At the DFT-PBEsol level, CsTi<sub>2</sub>As<sub>2</sub>H (space group P4/mmm, tetragonal) shows a ρ(300 K) for 8 nm × 8 nm wire of 49.4 uOhm cm. According to r²SCAN+U, barium uranium vanadium oxide (Ba<sub>2</sub>UVO<sub>6</sub>) (space group Fm-3m, cubic) has a theoretical minimum direct energy gap of 1.43 eV. At the DFT-PBEsol level, magnesium zinc telluride (MgZn<sub>2</sub>Te<sub>3</sub>) (space group I-4m2, tetragonal) shows a theoretical density of 5.013 g cm⁻³, a mean nearest-neighbour distance of 2.662 angstrom, a unit-cell parameter a of 4.362 angstrom, a c of 18.72 angstrom and an average nearest-neighbor distance at the 4-coordinate Mg site of 2.767 angstrom. At the DFT (r2SCAN) level, CoPS (space group P2<sub>1</sub>3, cubic) shows a bulk elastic modulus of 159 GPa. At the DFT-PBE level, alpha-LiFeO2-type LiInO<sub>2</sub> (+1% biaxial strain in the (001) plane) shows a hole effective mass m<sub>h</sub>* harmonically averaged over directions of 1.198 m_e. According to DD-RSH-CAM, SiN (space group Cmc2<sub>1</sub>, orthorhombic) has a theoretical bandgap of 3.2 eV. At the hybrid DFT (HSE06) level, Mg2SnS4 (space group I-4) shows a theoretical minimum direct energy gap of 3.20 eV. As measured, Mg2SnS4 (orthorhombic, Pnma) has a band gap of 2.05 eV (approximate). At the DFT-PBEsol level, NaIn intermetallic (space group Fd-3m, cubic) (+2.4% biaxial strain in the (001) plane, other dimensions held) shows a theoretical bandgap of 0.0 eV. At the DFT-PBE level, CsTiCl3 (space group P-6m2) shows a total magnetic moment per atom of 0.0 μ_B/atom. At the DFT (r2SCAN) level, Ho<sub>6</sub>PtAu intermetallic (space group Amm2, orthorhombic) shows a ΔE<sub>f</sub> of -0.6 eV atom⁻¹. According to DFT (LDA), LaSn<sub>2</sub>Pb intermetallic (space group P4/mmm, tetragonal) has a bulk elastic modulus of 66 GPa. According to hybrid DFT (HSE06), barium cadmium oxide (BaCdO<sub>2</sub>) (space group Pnma, orthorhombic) has a theoretical bandgap of 2.3 eV. At the DFT (r2SCAN) level, lithium neodymium titanium oxide (LiNdTi<sub>2</sub>O<sub>6</sub>) (space group Pmc2<sub>1</sub>, orthorhombic) (remark: 4f moments left out) shows a total magnetic moment per atom of 0.0 μ_B/atom. According to PET-OMAD-S (machine-learned potential), ordered YSe<sub>0.25</sub>S<sub>0.75</sub> (space group Pm-3m, cubic) has a ΔE<sub>f</sub> of -2.1 eV atom⁻¹. At the isotropic Eliashberg theory in PBEsol level, PdAl intermetallic (space group P2<sub>1</sub>3, cubic) shows an isotropic Eliashberg T<sub>c</sub> of 0.0 K. At the DFT-PBEsol level, ZnSiN<sub>2</sub> (space group P3m1, trigonal) shows a theoretical bandgap of 0.7 eV. According to r²SCAN+U, lithium iridium fluoride (LiIrF<sub>4</sub>) (space group P2<sub>1</sub>2<sub>1</sub>2, orthorhombic) has a mean atomic volume of 11 Å³/atom. At the DD-r²SCANH with spin-orbit coupling level, barium lead fluoride (BaPb<sub>2</sub>F<sub>6</sub>) (space group I4/mmm, tetragonal) shows an excess of the smallest direct bandgap over the fundamental bandgap at the DD-r2SCANH level of 0.70 eV. According to r²SCAN+rVV10, PaPS (space group I4/mmm) has a theoretical density of 8.48 g cm⁻³, an E<sub>hull</sub> (compound itself excluded from the hull) of 6 meV/atom, an energy of cohesion of 6.04 eV atom⁻¹ and an electronic density of states at the Fermi level N(E<sub>F</sub>) of 0.91 per eV per atom. According to DFT (r2SCAN), titanium iron germanide (TiFeGe) (space group F-43m, cubic) (remark: the magnetic order is undecided) has a total magnetic moment per atom of 0.0 μ_B/atom. According to DFT-PBEsol, HfAu2Sn (space group Fm-3m) (remark: doubtful: the cell is unstable against strain in DFT) has a C11 of 128.9 GPa, a C12 of 143.0 GPa and a C44 of 38.37 GPa. At the r²SCAN, of the electrons alone, at long wavelengths level, InTiNbO6 (space group P42) shows a refractive index of 2.331 and a double refraction of 0.122. According to DFT (r2SCAN), a (101)-oriented surface of dysprosium iridium silicide (DyIrSi) (space group Pnma, orthorhombic) has a vacuum work function of 2.9 eV. At the DFT (LDA) level, Ga4Al2P3As3 (space group P-4m2) shows a theoretical bandgap of 1.2 eV.